## Zn2Mo3O8 (P63mc), Zn 2p3/2 core level
HSE06 hybrid DFT results
core-level binding energy referenced to the VBM: 1017.16 eV

## Mo₂SeS₃ (No. 156), Mo 3d, reference: molybdenum, in space group 229
r2SCAN meta-GGA results
core-level binding energy referenced to the VBM: 228.61 eV
core-level shift: 0.71 eV
initial-state shift: 0.48 eV
core-hole screening contribution to the binding energy shift: 0.23 eV

## Cu₂BaO₂ (No. 141), Ba 3d, reference: barium, in space group 229
r2SCAN meta-GGA results
core-level binding energy referenced to the VBM: 779.51 eV
core-level shift: -0.99 eV
initial-state shift: -2.46 eV
core-hole screening contribution to the binding energy shift: 1.47 eV

## alpha-Bi₂O₅Se, Bi 4f7/2
HSE06 hybrid DFT results
core-level binding energy referenced to the VBM: 155.39 eV

## Li7TaO6 (R3), Li 1s core level, reference: lithium, in space group 229
r2SCAN meta-GGA results
core-level binding energy referenced to the VBM: 52.59 eV
core-level shift: -2.11 eV
initial-state shift: -4.38 eV
core-hole screening contribution to the binding energy shift: 2.26 eV

## hexagonal lithium peroxide (No. 194), O 1s, reference: IrO2, in space group 136
r2SCAN meta-GGA results
core-level binding energy referenced to the VBM: 530.78 eV
core-level shift: 0.78 eV
initial-state shift: -1.44 eV
core-hole screening contribution to the binding energy shift: 2.22 eV

## Ag2In2TeS3 (C2), Te 3d core level, reference: NiTe2, in space group 164
r2SCAN meta-GGA results
core-level binding energy referenced to the VBM: 572.25 eV
core-level shift: -0.37 eV
initial-state shift: -1.34 eV
core-hole screening contribution to the binding energy shift: 0.96 eV

## β-aluminum titanate (No. 63), Ti 2p3/2
HSE06 hybrid DFT results
core-level binding energy referenced to the VBM: 455.45 eV

## Al₃GaN₄ (No. 6), Al 2p, reference: aluminium, in space group 225
r2SCAN meta-GGA results
core-level binding energy referenced to the VBM: 71.44 eV
core-level shift: -1.26 eV
initial-state shift: -3.08 eV
core-hole screening contribution to the binding energy shift: 1.82 eV

## Rb2Hg3Te4 (Pbcn), Rb 3d5/2 core level
HSE06 hybrid DFT results
core-level binding energy referenced to the VBM: 108.41 eV

## SrAl4O7 (C2/c), Al 2p core level, reference: aluminium, in space group 225
r2SCAN meta-GGA results
core-level binding energy referenced to the VBM: 72.04 eV
core-level shift: -0.66 eV
initial-state shift: -3.44 eV
core-hole screening contribution to the binding energy shift: 2.78 eV

## BaFe₂P₂O₈ (No. 1), Ba 3d, reference: barium, in space group 229
r2SCAN meta-GGA results
core-level binding energy referenced to the VBM: 781.14 eV
core-level shift: 0.64 eV
initial-state shift: -1.68 eV
core-hole screening contribution to the binding energy shift: 2.32 eV

## C40 tungsten disilicide, Si 2p, reference: silicon, in space group 227
r2SCAN meta-GGA results
core-level binding energy referenced to the VBM: 100.33 eV
core-level shift: 1.54 eV
initial-state shift: 1.67 eV
core-hole screening contribution to the binding energy shift: -0.13 eV

## rhombohedral boron carbide, C 1s
HSE06 hybrid DFT results
core-level binding energy referenced to the VBM: 283.16 eV